DFT results

Q: What does r2SCAN with HSE06 band edges give for largely disordered NbNi on amorphous Al2O3 with 2 O/nm² between them (remark: a learned potential made the glass; doubtful)?
A: The barrier height Φ_Bp is 4.434 eV.

Task: estimate the DFT (r2SCAN) result for Y3ScAu2 [Pmc21].
Answer: hyperbolic bandwidth 0.00 eV and average interband contribution to Im(ε) in the 800–2500 nm range 26

Q: What does DFT (r2SCAN) give for ZnSnF6 [R-3]?
A: The fluorine electric field gradient (V_zz) is 13.8 ×10²¹ V/m² and the asymmetry parameter η of the F EFG tensor is 0.21.

Task: estimate the DFT (r2SCAN) result for CuAg3Au4 [I4/mmm].
Answer: compression modulus 133 GPa